DFT results

Within r2SCAN, tetragonal Ti-Fe-Pd compound TiFe$_2$Pd$_9$ in P4/mmm, tetragonal is found to have a minimum Fe–Pd interatomic distance of 2.72 angstrom, a minimum Pd–Pd interatomic distance of 2.74 angstrom and a minimum Ti–Pd interatomic distance of 2.74 angstrom.

rhombohedral barium cyanamide in R-3m, rhombohedral was studied in r2SCAN, where its minimum C–N interatomic distance equals 1.23 angstrom and its minimum Ba–N interatomic distance equals 2.81 angstrom.